DFT (r2SCAN) gives orthorhombic ordered Ga0.75Al0.25P (space group C222_1, #20) a theoretical largest spacing between adjacent energy levels near the Fermi level of 1.879 eV and a theoretical E_gap (HOMO-LUMO) of 1.879 eV.